Computed values

## B1 LiCl
r2SCAN+rVV10 results
unit cell volume: 130.7 Å³
number of atoms in the cell: 8

## SnZnS2 (space group P3m1, #156)
HSE06+D3(BJ) results
unit cell volume (Z = 2): 182.2 Å³

## LaAg2Al3 (space group P6/mmm, #191)
rMS-RPBEl results
unit cell volume: 119.7 Å³
number of formula units Z: 1
volume per atom: 19.94 Å³

## V2Mo (space group C2/m, #12)
r2SCAN results
unit cell volume (Z = 4): 167.6 Å³

## Ga5N3As2 (space group I4/mmm)
r2SCAN results
unit cell volume (20 atoms): 281.3 Å³

## ZrRuSi4 (space group Amm2, #38)
PET-OMat-S (machine-learned potential) results
unit cell volume: 179.7 Å³
number of atoms in the cell: 12

## Ti3STe5 (space group P3m1, #156)
r2SCAN+D3(BJ) results
unit cell volume (9 atoms): 232.6 Å³

## Sc3TlB (space group Pm-3m, #221)
r2SCAN results
unit cell volume: 102.2 Å³
number of formula units Z: 1
volume per atom: 20.43 Å³